Crystal & Space group & Functional & Result \\
\hline
ZrCrSi$_{2}$ & Immm & r²SCAN & cell volume V (Z = 12) 721.0 Å³ \\
Sr$_{2}$CdNBi & P4/mmm & GGA-PBEsol & cell volume V (5 atoms) 123.8 Å³ \\
LuSc$_{3}$Mo$_{4}$C$_{8}$ & R$\bar{3}$m & r²SCAN & cell volume V (hexagonal axes, Z = 3) 541.9 Å³ \\
Ba$_{4}$CaGe & R$\bar{3}$m & r²SCAN & cell volume V (hexagonal axes) 1016 Å³; number of atoms in the cell 18 \\
NaBiSn$_{2}$Br$_{8}$ & P2/m & r2SCAN+rVV10 & cell volume V 403.4 Å³; number of atoms in the cell 12; volume per atom 33.62 Å³ \\
AgZnMn$_{4}$Se$_{8}$ & F$\bar{4}$3m & r²SCAN & cell volume V (Z = 4) 1228 Å³; volume per atom 21.93 Å³ \\
Yb2AgRu3Si4 & C222 & r2SCAN-L & cell volume V (Z = 2) 341.4 Å³ \\
F6 Rb2 Th1 & Immm, No. 71 & r²SCAN & cell volume V 349.9 Å³; number of atoms in the cell 18 \\
ilmenite NiTiO$_{3}$ & R$\bar{3}$ & HSE & cell volume V (hexagonal axes, Z = 6) 301.2 Å³; volume per atom 10.04 Å³ \\
BaCrMoTe$_{4}$ & P1 & r²SCAN & cell volume V (Z = 7) 1588 Å³ \\
rutile WO$_{2}$ & P4$_{2}$/mnm & GGA-PBEsol & cell volume V 66.08 Å³; number of formula units Z 2 \\
PbZrO$_{3}$ & I4/mcm & GGA-PBEsol & cell volume V (Z = 4) 279.0 Å³ \\
NaSr$_{2}$AsO$_{4}$ & Pmn2$_{1}$ & HSE & cell volume V 251.8 Å³; number of atoms in the cell 16 \\
Sr2OI2 & Cmmm & SevenNet-0 (machine-learned potential) & cell volume V (Z = 2) 315.7 Å³ \\
Ni$_{8}$PI & P$\bar{4}$ & GGA-PBE & cell volume V 126.3 Å³; number of atoms in the cell 10 \\
Hf2Se & P63/mmc & HSE & cell volume V 125.2 Å³; number of atoms in the cell 6 \\